Computed values

Cu₃RhF₈ [C222] by DFT (r2SCAN) => volumetric mass density 4.72 g/cm^3
Li₁₅CuNb₂O₁₅ [C2/m] by DFT (r2SCAN) => volumetric mass density 3.21 g/cm^3, cohesive energy 4.62 eV/atom
Lu3ScTe3O4 [Amm2] by DFT (r2SCAN) => volumetric mass density 8.066 g/cm^3, mean nearest-neighbor separation 2.371 angstrom, lattice constant a 8.747 angstrom, b-axis length 3.813 angstrom, c 12.55 angstrom, Te-site bond distance averaged over the first neighbor shell 3.346 angstrom
GeSb₂S₄ [R3̄m] by r2SCAN+rVV10 => volumetric mass density 4.590 g/cm^3, mean nearest-neighbor separation 2.673 angstrom, lattice constant a 3.865 angstrom, c 37.28 angstrom, average distance from the Sb site to its 6 nearest neighbors 2.769 angstrom
B₂Al₂NP₃ [P3m1] by DFT (r2SCAN) => volumetric mass density 2.812 g/cm^3, mean nearest-neighbor separation 1.948 angstrom, lattice constant a 3.314 angstrom, c 11.33 angstrom
TaNbN [P3m1] by DFT (r2SCAN) => volumetric mass density 11.80 g/cm^3, cohesive energy 7.32 eV/atom, DOS at E_F 0.382 per eV per atom
K6MgO4 [P63mc] by r2SCAN+rVV10 => volumetric mass density 2.69 g/cm^3, ΔE vs. competing phases -19 meV atom⁻¹, cohesive energy 3.27 eV/atom
SrGa3Ge [I4mm] by DFT (LDA) => volumetric mass density 6.04 g/cm^3, ΔE vs. competing phases 30 meV atom⁻¹, DOS at E_F 0.25 per eV per atom